Calculated properties

formula; space group; case; functional; result
Y2AuAl8; P4/mmm; -; r²SCAN; "position of the reflectivity dip 620 nm; reflectivity at the dip wavelength 53 %"
K2HfF6; C2/c; -; r²SCAN; "minimum hafnium–fluorine bond distance d_min 2.04 angstrom; minimum potassium–fluorine bond distance d_min 2.68 angstrom"
TiAl5; P2/m; -; r²SCAN; "decomposition energy (negative if stable) 73 meV atom⁻¹; density of states at the Fermi energy 0.42 per eV per atom"
Li3CuI4; I-42m; -; r2SCAN+rVV10; "minimum copper–iodine bond distance d_min 2.62 angstrom; minimum lithium–iodine bond distance d_min 2.73 angstrom"
Zr6PtPd; Pm-3; hafnium incorporated on the zirconium sublattice, substituted fraction x = 1/24; HSE06; substitution energy E_sub 0.07 eV
Mg4In4Sn; I4/mmm; -; r²SCAN; ΔEf -0.08 eV atom⁻¹
IrPdSb6; C2/m; 193Ir Mössbauer spectrum; r2SCAN+rVV10; Ir isomer shift δ (vs. Ir metal) -0.40 mm/s
TiV2W; P4/mmm; -; r²SCAN; "magnitude of CQ(V) 4.17 MHz; highest V NQR frequency 0.818 MHz; main component Vzz of the EFG tensor at W -0.52 ×10²¹ V/m²; EFG asymmetry parameter η at the W site 0.00"